At the r2SCAN level, Al4CoPt2Cu (No. 65) shows a density of 9.690 g/cc, a mean NN distance of 2.525 angstrom, an a of 6.406 angstrom, a b lattice parameter of 11.75 angstrom, a unit cell dimension c of 2.827 angstrom and a Co-site bond length averaged over the 8 nearest neighbours of 2.462 angstrom. According to r2SCAN, SnPd5Mn2 (No. 55) has a density of 10.14 g/cc, an energy relative to competing phases of 3 meV per atom, a cohesive energy (E_coh) of 4.30 eV per atom and a DOS at the Fermi level of 0.20 per eV per atom. At the r²SCAN+rVV10 level, Ce3SbAs2 (No. 71) shows a density of 6.46 g/cc, an energy relative to competing phases of 27 meV per atom, a cohesive energy (E_coh) of 5.23 eV per atom and a DOS at the Fermi level of 0.75 per eV per atom. At the r²SCAN+rVV10 level, SnAu2Sr2 (No. 127) shows a density of 8.45 g/cc, an energy relative to competing phases of 66 meV per atom, a cohesive energy (E_coh) of 3.74 eV per atom and a DOS at the Fermi level of 0.38 per eV per atom. At the r2SCAN level, VTiAs (No. 189) shows a density of 6.384 g/cc, a mean NN distance of 2.543 angstrom, an a of 6.725 angstrom, a unit cell dimension c of 3.461 angstrom and a V-site bond length averaged over the 12 nearest neighbours of 2.788 angstrom. At the r²SCAN+U level, Tc3SnCu3CaO12 (No. 148) shows a density of 6.46 g/cc and an energy relative to competing phases of 20 meV per atom. At the r2SCAN level, Al16CdNi31Hf16 (No. 217) shows a density of 9.71 g/cc, an energy relative to competing phases of 40 meV per atom, a cohesive energy (E_coh) of 5.36 eV per atom and a DOS at the Fermi level of 0.69 per eV per atom. According to r2SCAN, Ba3Hf2O7 (I4/mmm) has a density of 7.70 g/cc, an energy relative to competing phases of -1 meV per atom and a cohesive energy (E_coh) of 6.75 eV per atom. According to r2SCAN, InNaSi2O6 pyroxene has a density of 4.13 g/cc, an energy relative to competing phases of -23 meV per atom and a cohesive energy (E_coh) of 5.62 eV per atom. Experiment gives InNaSi2O6 (C2/c) a density of 4.13 g/cm³ (pyroxene, calculated from X-ray cell). At the r²SCAN+rVV10 level, LiO3 (No. 63) shows a density of 2.41 g/cc, an energy relative to competing phases of 143 meV per atom and a cohesive energy (E_coh) of 3.19 eV per atom. According to PBEsol, Sc4Au3AgO8 (No. 166) has a density of 7.72 g/cc and an energy relative to competing phases of 35 meV per atom. At the r²SCAN+rVV10 level, Ti3GeO8 (No. 71) shows a density of 4.73 g/cc, an energy relative to competing phases of 28 meV per atom and a cohesive energy (E_coh) of 6.45 eV per atom. At the PBEsol level, SnPBr (No. 76) shows a density of 4.44 g/cc and an energy relative to competing phases of 49 meV per atom. According to r2SCAN, Hf3CS3 (P21/m) has a density of 8.66 g/cc, an energy relative to competing phases of 11 meV per atom, a cohesive energy (E_coh) of 6.73 eV per atom and a DOS at the Fermi level of 0.19 per eV per atom. According to r2SCAN, amorphous Fe62B21Ga17 (remark: a learned potential made the glass) has a density of 7.34 g/cc. At the r2SCAN level, FeMn7 (No. 225) shows a density of 6.79 g/cc.